Crystal, Space group, System, Functional, Remark, Result, experimental value
monoclinic ZnIn2O2Se2, C2, -, PBEsol, -, minimum optical phonon frequency ω_min at the Γ point (imaginary modes negative) 60.40 1/cm, -
rhombohedral Al3B2As4Sb, R3m, -, PBEsol, -, minimum optical phonon frequency ω_min at the Γ point (imaginary modes negative) 33.69 1/cm, -
orthorhombic Mg5Y, Cmmm, +1.2% shear strain between [001] and [100], MEAM (force field), -, minimum optical phonon frequency ω_min at the Γ point (imaginary modes negative) 111.0 1/cm, -
orthorhombic K2MgH3F, Immm, -, r2SCAN, -, minimum optical phonon frequency ω_min at the Γ point (imaginary modes negative) 113.1 1/cm; ⟨ε∞⟩ 2.620; static refractive index n(0) averaged over directions 1.619, -
rhombohedral Hg2Cd3S4Se, R3m, +1% biaxial strain in the (0001) plane, r2SCAN, -, minimum optical phonon frequency ω_min at the Γ point (imaginary modes negative) 19.75 1/cm, -
monoclinic tellurium disulfide, C2, +4.5% shear strain between [001] and [010], PET-MAD-S 1.6+D3(BJ) (machine-learned potential), doubtful: it relaxed to a cell whose proportions differ from the given one's by over 8%, minimum optical phonon frequency ω_min at the Γ point (imaginary modes negative) 132.4 1/cm, -
orthorhombic Pb2HgS3, Cmcm, -, PET-MAD-S 1.6 (machine-learned potential), -, minimum optical phonon frequency ω_min at the Γ point (imaginary modes negative) -39.20 1/cm, -
KAgF2, P63/mmc, +1.5% biaxial strain in the (11-20) plane, r2SCAN+D3(BJ), -, minimum optical phonon frequency ω_min at the Γ point (imaginary modes negative) 34.43 1/cm; ⟨ε∞⟩ 2.567; static refractive index n(0) averaged over directions 1.602, -
cubic MoNiAl2, Fm-3m, -, BEEF-vdW, -, minimum optical phonon frequency ω_min at the Γ point (imaginary modes negative) 183.7 1/cm, -
SnPAsO6, P312, on the lattice of SnVAsO6, r2SCAN, -, minimum optical phonon frequency ω_min at the Γ point (imaginary modes negative) 92.66 1/cm, -
Ni3Si, Pm-3m, +6.75% shear strain between [110] and [001], PBEsol, -, minimum optical phonon frequency ω_min at the Γ point (imaginary modes negative) 190.0 1/cm, -
Ga5N3PAs, Imm2, -, PET-OMAD-S (machine-learned potential), -, minimum optical phonon frequency ω_min at the Γ point (imaginary modes negative) 71.07 1/cm, -
monoclinic LiCdInSe3, Cm, -, PBEsol, -, minimum optical phonon frequency ω_min at the Γ point (imaginary modes negative) 43.97 1/cm, -
trigonal HfZrNbS6, P312, -, rVV10, -, minimum optical phonon frequency ω_min at the Γ point (imaginary modes negative) 65.17 1/cm, -
trigonal Hf2Zr2As, P-3m1, -, HSE06, -, minimum optical phonon frequency ω_min at the Γ point (imaginary modes negative) 71.96 1/cm, -
trigonal Ta2ZrMoP4, P3m1, -, PBEsol, -, minimum optical phonon frequency ω_min at the Γ point (imaginary modes negative) 106.6 1/cm, -
orthorhombic ReRh2, Cmcm, +1% biaxial strain in the (010) plane, SevenNet-0 (machine-learned potential), -, minimum optical phonon frequency ω_min at the Γ point (imaginary modes negative) 39.59 1/cm, -
tetragonal TiTaCu, P4/nmm, at 6 GPa, r2SCAN, -, minimum optical phonon frequency ω_min at the Γ point (imaginary modes negative) 105.3 1/cm, -
wurtz-stannite CdCu2SiS4, -, -, SevenNet-l3i5 (machine-learned potential), -, minimum optical phonon frequency ω_min at the Γ point (imaginary modes negative) 49.13 1/cm, -
orthorhombic Ag2ScF5, Immm, -, r2SCAN+D3(BJ)-ATM, -, minimum optical phonon frequency ω_min at the Γ point (imaginary modes negative) 72.89 1/cm; ⟨ε∞⟩ 2.837; static refractive index n(0) averaged over directions 1.684, -
tetragonal Ti3Fe2Ga, P4/mmm, -, MACE-MPA-0 (machine-learned potential), -, minimum optical phonon frequency ω_min at the Γ point (imaginary modes negative) 96.41 1/cm, -
Au3TaS3Te, R3m, -, r2SCAN, -, minimum optical phonon frequency ω_min at the Γ point (imaginary modes negative) 15.64 1/cm, -
trigonal Al4As3Sb, P3m1, on the lattice of Ga4As3Sb, PET-OMat-S (machine-learned potential), -, minimum optical phonon frequency ω_min at the Γ point (imaginary modes negative) 46.64 1/cm, -
α-quartz silica, -, -1% biaxial strain in the (0001) plane, PBEsol, -, minimum optical phonon frequency ω_min at the Γ point (imaginary modes negative) 124.3 1/cm; average κL at room temperature 6.101 W/(m·K); phonon thermal conductivity perpendicular to the c-axis at room temperature 4.626 W/(m·K); lattice contribution to the c-axis thermal conductivity at room temperature 9.051 W/(m·K); directionally averaged lattice thermal conductivity at room temperature without isotope scattering 6.114 W/(m·K), "unstrained SiO2 (low quartz, P3121): thermal conductivity = 10 W/(m K) (single crystal, along c, 298 K); unstrained SiO2 (quartz, P3121): thermal conductivity = 8.8 W/(m K) (283 K, soil constituent), thermal conductivity = 6.2 W/(m K) (in the basal plane)"